Simulation summary

With r2SCAN, we obtain for Ti4NbRu (C2/m, No. 12) an E_above_hull of 40 meV atom⁻¹, an atomization energy per atom of 5.49 eV/atom, a DOS at the Fermi level of 1.13 per eV per atom, a band value of the electronic specific heat coefficient of 15.96 mJ/(mol K²) and a density of 6.55 g cm⁻³.